## Zn₂AlO₂N [Cmc2₁], Al vacancy defect
r2SCAN with HSE06 band edges results
remark: further charges may be stable
0–0 transition energy for hole capture starting from charge state -1: 1.72 eV
lattice relaxation energy for hole capture by the -1 charge state: 0.49 eV
average vibrational quantum for hole capture by a center of charge -1: 52 meV
HR factor S, lower limit (h⁺ capture, charge state -1): 9.4
PL band maximum ħω_max for radiative capture of a VBM hole in charge state -1: 1.23 eV

## Y₂TiMoO₈ [I4̄], positive charge carriers (holes)
HSE06 with spin–orbit coupling results
S (900 K, doping 1e+18 cm⁻³): 861 uV/K
S (900 K, doping 1e+19 cm⁻³): 662 uV/K
S (900 K, doping 1e+20 cm⁻³): 464 uV/K
S (900 K, doping 1e+21 cm⁻³): 265 uV/K

## TlPb₂LaSe₄ [P2/m]
r2SCAN shifted to the HSE06 gap with spin–orbit coupling results
principal refractive index at 589 nm (axis inclined 41° to c): 4.16
refractive index n along [010] at λ = 589 nm: 4.21
principal refractive index at 589 nm (22° from a): 4.35

## Sr₃Al₃Ge₂SbO₁₄ [P321], substitutional Si impurity at the Sb site
r2SCAN with HSE06 band edges results
remark: further charges may be stable
ZPL position for electron capture by a center of charge 0: 3.20 eV
lattice reorganization energy λ (e⁻ capture, initial q = 0): 1.39 eV
mean energy of the phonons coupled to electron capture by a center of charge 0: 72 meV
lower-bound Huang-Rhys factor for capture of an electron by the defect with charge 0: 19.1
configuration-coordinate crossing-point barrier for electron capture by the 0 charge state: 0.60 eV
emission peak energy for radiative electron capture in charge state 0: 1.82 eV

## AgMn6(P3O10)(P2O7)2 [P21/m]
r2SCAN+U results
electron effective mass for density of states calculations: 0.91 mₑ
Nc at 300 K: 2.2e+19 cm^-3
energy distance to the next-lowest conduction band with the same spin orientation: 0.02 eV
energy distance to the bottom of the conduction band of opposite spin: 0.02 eV
hole eff. mass: 3.6 mₑ
hole density-of-states effective mass: 1.7 mₑ

## (0001)-oriented SrZnSi surface [P6₃/mmc], terminated by a half layer of Sr over ZnSi
r2SCAN results
outward relaxation of surface Sr atoms relative to the slab center: -0.38 Å

## Cmcm SrSn(010) on P63mc AlN(11-20), fit 2
r2SCAN+rVV10 results
shortest nearest-neighbor distance across the interface: 2.59 Å
dipole potential step across the interface: -1.16 eV

## Sr₃Fe₃N₅ [P1̄]
r2SCAN results
elastic constant C11: 168 GPa
elastic constant C12: 69.2 GPa
elastic constant C13: 58.0 GPa
elastic constant C22: 164 GPa
elastic constant C23: 81.8 GPa
elastic constant C33: 166 GPa

## monoclinic ZrO₂ [P2₁/c], pair made of a substitutional Ge impurity at the Zr site and a native O interstitial
PBE0 results
(2+/+) defect level above the top of the valence band: 1.28 eV
(+/0) defect level above the top of the valence band: 1.51 eV
(0/2−) defect level above the top of the valence band: 2.90 eV
(2−/4−) defect level above the top of the valence band: 4.38 eV

## Ag₂HgSiTe₄ [I4̄2m]
r2SCAN+rVV10 results
DOS-weighted average of E − E_VBM over occupied Te 5s states: -11.45 eV
number of electrons in occupied 5p states per Te atom: 4.6
DOS-weighted average of E − E_VBM over occupied Te 5p states: -2.82 eV

## CrP3O9 [P21/c]
r2SCAN+U results
Cr-projected mean phonon frequency: 326 cm-1
P-projected mean phonon frequency: 646 cm-1
O-projected mean phonon frequency: 546 cm-1

## BeGeAs2 [I-42d]
G₀W₀@HSE06 results
smallest direct quasiparticle gap from G0W0 on top of HSE06: 2.03 eV
excess of the smallest direct quasiparticle bandgap over the fundamental one in one-shot GW from HSE06: 0.37 eV

## Ag3In [Pmmn]
r2SCAN results
unscreened plasma energy of the conduction electrons: 8.05 eV
minimum unscreened plasma energy over polarizations: 7.78 eV
plasmonic quality factor −ε1/ε2 at 633 nm: 2.6
solar absorptance at zero transmittance: 19 %
T_vis of a 10 nm film: 45 %
hyperbolic window width: 0.00 eV

## BaSr₄Au₂O₈ [I4/mmm], antisite Ba on the Sr sublattice, under the most favorable growth conditions for the defect
r2SCAN with HSE06 band edges results
formation energy (EF = Eg/2): 0.38 eV

## CuNpSe₂ [P2₁/c]
r2SCAN results
⟨q_Bader⟩(Cu): 0.34 e
⟨q_Bader⟩(Np): 1.77 e
⟨q_Bader⟩(Se): -1.06 e

## Ag₂HgSiSe₂Te₂ [Fmm2]
LDA results
N(E) within ~0.2 eV of EF: 0.061 states/eV per atom

## CuAu-ordered CuInTe₂
r2SCAN with spin–orbit coupling results
remark: The undoped crystal's own electrons and holes change the coefficient by 10 μV/K or more up to 10¹⁸ per cm³ at 300 K, up to 10¹⁹ at 600 K and up to 10²⁰ at 900 K, and the second set's often at heavier doping and lower temperature too. Those values, of which some even have their sign reversed, hang on the gap, and on giving electrons and holes the same relaxation time. r2SCAN usually makes a gap too narrow. HSE06 gives these bands a gap of 0.63 eV
relaxation-time-normalized electrical conductivity of the undoped crystal parallel to the a axis at 300 K: 0.023 ×10¹⁸ per Ω m s
relaxation-time-normalized electrical conductivity of the undoped crystal parallel to the a axis at 600 K: 0.52 ×10¹⁸ per Ω m s
relaxation-time-normalized electrical conductivity of the undoped crystal parallel to the a axis at 900 K: 1.9 ×10¹⁸ per Ω m s
undoped electrical conductivity over relaxation time along the c axis at 300 K: 0.023 ×10¹⁸ per Ω m s
undoped electrical conductivity over relaxation time along the c axis at 600 K: 0.50 ×10¹⁸ per Ω m s
undoped electrical conductivity over relaxation time along the c axis at 900 K: 1.8 ×10¹⁸ per Ω m s

## (001)-oriented Ba₂CaWN₄ surface [Fddd], terminated by Ba over Ca
r2SCAN results
surface energy per unit area: 0.93 J m-2

## TmMo₆Se₈ Chevrel phase
r2SCAN results
⟨q_Bader⟩(Tm): 1.95 e
⟨q_Bader⟩(Mo): 0.81 e
⟨q_Bader⟩(Se): -0.85 e

## MoBr2Cl2 [C2/m]
r2SCAN+U+rVV10 results
ΔE_hull: 116 meV/atom
density: 4.05 g/cm³

## La₃FeAu [C2/m]
r2SCAN results
⟨q_Bader⟩(La): 0.92 e
⟨q_Bader⟩(Fe): -1.10 e
⟨q_Bader⟩(Au): -1.67 e

## AgNCO [P2₁/m], biaxially strained by -1% in the (001) plane
r2SCAN+D3(BJ) results
E(ε) − E(0): 0.279 meV/atom
mean in-plane stress (negative in compression): -0.321 GPa

## AgGa2AsSe2 [I-4m2]
strained cells' levels (r2SCAN, without spin-orbit coupling) results
deformation potential constant E1 for electrons: 5.7 eV

## Sr₄GaON₃ [Pbca]
r2SCAN results
electron effective mass along the b axis: 0.31 mₑ
conduction-band effective mass along c: 0.32 mₑ
electron effective mass along the a axis: 0.32 mₑ

## (0001)-oriented PbAs₂O₆ surface [P3̄1m]
r2SCAN results
remark: may be polar
surface energy per unit area: 1.79 J m-2

## K₃Y₂TiS₆ [C2/m]
HSE06 results
theoretical direct band gap: 2.25 eV

## GeTeBr [C2/m]
r2SCAN+rVV10 results
average volume per atom: 31.4 A^3/atom

## CsLaMnS₃ [Cmcm]
r2SCAN+rVV10 results
net magnetic moment μ: 0.00 Bohr magnetons per atom

## ScAlCO [P6₃mc]
DD-RSH-CAM results
theoretical electronic band gap: 2.48 eV

## MoF5 [C2/m]
LAK results
net magnetic moment μ: 0.00 Bohr magnetons per atom

## Li₂YScSe₄ [P2/m]
PBEsol results
isotropic aggregate VS: 2.611 km/s
elastic-constant Debye temperature TD: 311.9 K

## AgGeP [R3m]
PBEsol results
average volume per atom: 21.6 A^3/atom